First-principles data

| crystal | space group | functional | conventional cell volume (Z = 2) [Å³] |
|---|---|---|---|
| Fe3TiO6 | P1 | r2SCAN+U | 211.4 |